DFT results

We ran r2SCAN+rVV10 on ε-iron monosilicide (P213, No. 198) and found that its unit cell volume is 85.12 Å³ and its number of atoms in the cell is 8. When Li3SbO4 (I4/mmm) is calculated with GGA-PBE, the unit cell volume is 157.7 Å³, the number of atoms in the cell is 16 and the volume per atom is 9.857 Å³. When BaSr3In4As4 (I4mm) is calculated with PET-MAD-S 1.6 (machine-learned potential), the unit cell volume (24 atoms) is 765.0 Å³ and the volume per atom is 31.87 Å³. When Mg4As2N (I4/mmm, No. 139) is calculated with r²SCAN, the unit cell volume (14 atoms) is 235.3 Å³. When Hf7Ti2Se (P-6m2) is calculated with r²SCAN, the unit cell volume (10 atoms) is 209.3 Å³. We ran GGA-PBEsol on the Ta-Co-Cu-Al compound Ta4CoCuAl4 (Amm2, No. 38) and found that its unit cell volume (20 atoms) is 299.6 Å³. When iron ruthenium oxide (Fe7RuO12) (P1, No. 1) is calculated with r2SCAN+U, the unit cell volume is 204.6 Å³ and the number of formula units Z is 1. We ran r2SCAN+D4 on NbMoO4Cl3 (P1) and found that its unit cell volume (9 atoms) is 182.4 Å³ and its volume per atom is 20.27 Å³. When MgZnGe2O6 (R3, No. 146) is calculated with LDA, the unit cell volume (hexagonal axes) is 286.9 Å³ and the number of formula units Z is 3. We ran r2SCAN+D3(BJ) on hafnium zirconium niobium sulfide (Hf2Zr2NbS10) (P3m1, No. 156) and found that its unit cell volume is 326.8 Å³ and its number of formula units Z is 1. When indium aluminum gallium arsenide (InAl2Ga2As5) (Imm2, No. 44) is calculated with r²SCAN, the unit cell volume (20 atoms) is 476.7 Å³. We ran r²SCAN on magnesium cadmium zinc oxide (MgCdZn2O4) (P-42m, No. 111) and found that its unit cell volume (8 atoms) is 102.5 Å³ and its volume per atom is 12.81 Å³. We ran LDA on Hf2SnS4Se2 (P3m1, No. 156) and found that its unit cell volume (Z = 1) is 198.3 Å³. We ran r²SCAN on Y2RuNiZn (Imm2) and found that its unit cell volume is 190.7 Å³, its number of formula units Z is 2 and its volume per atom is 19.07 Å³. We ran GGA-PBE on HfTi2Si3C6 (P31m, No. 157) and found that its unit cell volume (Z = 1) is 147.0 Å³. When K2SnGeCl6 (Pm) is calculated with r²SCAN, the unit cell volume is 300.5 Å³, the number of atoms in the cell is 10 and the volume per atom is 30.05 Å³.